Simulation summary

Task: estimate the r²SCAN result for HfTiInN in P-3m1.
Answer: per-atom electron population of the occupied In(5p) states 2.2, indium 5p band centre (filled states only, Fermi level at zero) -3.20 eV, per-atom electron population of the occupied N(2p) states 4.1 and nitrogen 2p band centre (filled states only, Fermi level at zero) -5.75 eV

Q: What does r²SCAN give for La3Pd2Ag4 in #12?
A: The per-atom electron population of the occupied La(5d) states is 2.2, the lanthanum 5d band centre (filled states only, Fermi level at zero) is -2.27 eV, the per-atom electron population of the occupied La(4f) states is 0.2, the lanthanum 4f band centre (filled states only, Fermi level at zero) is -2.24 eV, the per-atom electron population of the occupied Pd(4d) states is 9.3 and the palladium 4d band centre (filled states only, Fermi level at zero) is -3.05 eV.

Q: What does r²SCAN give for WPt12Sn3 in #123?
A: The per-atom electron population of the occupied W(5d) states is 4.7, the tungsten 5d band centre (filled states only, Fermi level at zero) is -4.12 eV, the per-atom electron population of the occupied Pt(5d) states is 9.0, the platinum 5d band centre (filled states only, Fermi level at zero) is -3.91 eV, the per-atom electron population of the occupied Sn(5s) states is 1.4 and the tin 5s band centre (filled states only, Fermi level at zero) is -8.71 eV.

Q: What does r²SCAN give for La2Ni3RuGa4 in P-4m2?
A: The per-atom electron population of the occupied La(5d) states is 2.1, the lanthanum 5d band centre (filled states only, Fermi level at zero) is -2.64 eV, the per-atom electron population of the occupied La(4f) states is 0.2, the lanthanum 4f band centre (filled states only, Fermi level at zero) is -1.61 eV, the per-atom electron population of the occupied Ni(3d) states is 8.9 and the nickel 3d band centre (filled states only, Fermi level at zero) is -1.79 eV.